{"compound": "Sc3CBi", "space_group": "Pm-3m", "method": "phonons alone in r²SCAN, at 300 K", "r2SCAN electron mean free path at 300 K [nm]": 3.7}
{"compound": "Mg2Ti2AlB10", "space_group": "P6/mmm", "method": "phonons alone in r²SCAN, at 300 K", "r2SCAN electron mean free path at 300 K [nm]": 41.1}
{"compound": "LaIrP", "space_group": "I41md", "method": "phonons alone in r²SCAN, at 300 K", "r2SCAN electron mean free path at 300 K [nm]": 2.1}
{"compound": "Li4PdPt3H4", "space_group": "P4/mmm", "method": "phonons alone in r²SCAN, at 300 K", "r2SCAN electron mean free path at 300 K [nm]": 28.9}
{"compound": "Th3OsGa2Al3", "space_group": "P-62m", "method": "phonons alone in r²SCAN, at 300 K", "r2SCAN electron mean free path at 300 K [nm]": 5.6}
{"compound": "LiNi2Al", "space_group": "Fm-3m", "method": "phonons alone in r²SCAN, at 300 K", "r2SCAN electron mean free path at 300 K [nm]": 18.0}
{"compound": "Ba2P", "space_group": "R-3m", "method": "phonons alone in r²SCAN, at 300 K", "r2SCAN electron mean free path at 300 K [nm]": 29.1}
{"compound": "BaPtP", "space_group": "P213", "method": "phonons alone in r²SCAN, at 300 K", "r2SCAN electron mean free path at 300 K [nm]": 4.9}
{"compound": "LiPdTe", "space_group": "F-43m", "method": "phonons alone in r²SCAN, at 300 K", "r2SCAN electron mean free path at 300 K [nm]": 6.2}
{"compound": "NaMgPd2", "space_group": "P4/mmm", "method": "phonons alone in r²SCAN, at 300 K", "r2SCAN electron mean free path at 300 K [nm]": 48.3}
{"compound": "Nb2GaSb3", "space_group": "P-4m2", "method": "phonons alone in r²SCAN, at 300 K", "r2SCAN electron mean free path at 300 K [nm]": 10.9}
{"compound": "ZrGeAs", "space_group": "P4/nmm", "method": "phonons alone in r²SCAN, at 300 K", "r2SCAN electron mean free path at 300 K [nm]": 8.7}
{"compound": "LiNi3Al4", "space_group": "P4/mmm", "method": "phonons alone in r²SCAN, at 300 K", "r2SCAN electron mean free path at 300 K [nm]": 12.5}
{"compound": "rock-salt ScSe", "method": "phonons alone in r²SCAN, at 300 K", "r2SCAN electron mean free path at 300 K [nm]": 1.7}
{"compound": "HfBeB", "space_group": "P-6m2", "method": "phonons alone in r²SCAN, at 300 K", "r2SCAN electron mean free path at 300 K [nm]": 9.5}
{"compound": "ThRhAl", "space_group": "P-62m", "method": "phonons alone in r²SCAN, at 300 K", "r2SCAN electron mean free path at 300 K [nm]": 4.4}
{"compound": "Ti4C3N", "space_group": "Pm-3m", "method": "phonons alone in r²SCAN, at 300 K", "r2SCAN electron mean free path at 300 K [nm]": 10.0}
{"compound": "LiMgPtSb", "space_group": "F-43m", "method": "phonons alone in r²SCAN, at 300 K", "r2SCAN electron mean free path at 300 K [nm]": 15.3}
{"compound": "hexagonal NbB2", "method": "phonons alone in r²SCAN, at 300 K", "r2SCAN electron mean free path at 300 K [nm]": 6.6}
{"compound": "La4P3Se", "space_group": "Pm-3m", "method": "phonons alone in r²SCAN, at 300 K", "r2SCAN electron mean free path at 300 K [nm]": 12.5}
{"compound": "ordered Mg0.4Zn0.6Pt", "space_group": "Pmmm", "method": "phonons alone in r²SCAN, at 300 K", "r2SCAN electron mean free path at 300 K [nm]": 34.4}
{"compound": "Sc2Mg2HgCd3", "space_group": "R3m", "method": "phonons alone in r²SCAN, at 300 K", "r2SCAN electron mean free path at 300 K [nm]": 13.4}
{"compound": "NiPdZn2", "space_group": "I4/mmm", "method": "phonons alone in r²SCAN, at 300 K", "r2SCAN electron mean free path at 300 K [nm]": 28.9}
{"compound": "Nb3Au2", "space_group": "I4/mmm", "method": "phonons alone in r²SCAN, at 300 K", "r2SCAN electron mean free path at 300 K [nm]": 5.1}
{"compound": "ScTaC2", "space_group": "I41/amd", "method": "phonons alone in r²SCAN, at 300 K", "r2SCAN electron mean free path at 300 K [nm]": 13.7}
{"compound": "Pt2AgIn", "space_group": "I4/mmm", "method": "phonons alone in r²SCAN, at 300 K", "r2SCAN electron mean free path at 300 K [nm]": 29.6}
{"compound": "Y3GaBr3", "space_group": "Pm-3m", "method": "phonons alone in r²SCAN, at 300 K", "r2SCAN electron mean free path at 300 K [nm]": 12.8}
{"compound": "HoMgSn", "space_group": "I4/mmm", "method": "phonons alone in r²SCAN, at 300 K", "r2SCAN electron mean free path at 300 K [nm]": 11.7}
{"compound": "ZrSnTe", "space_group": "P4/nmm", "method": "phonons alone in r²SCAN, at 300 K", "r2SCAN electron mean free path at 300 K [nm]": 15.8}
{"compound": "Hf2CS MAX phase", "space_group": "P63/mmc", "method": "phonons alone in r²SCAN, at 300 K", "r2SCAN electron mean free path at 300 K [nm]": 22.0}
{"compound": "ReO3", "space_group": "Cmcm", "method": "phonons alone in r²SCAN, at 300 K", "r2SCAN electron mean free path at 300 K [nm]": 8.7}
{"compound": "HfTiOs2", "space_group": "Fm-3m", "method": "phonons alone in r²SCAN, at 300 K", "r2SCAN electron mean free path at 300 K [nm]": 81.9}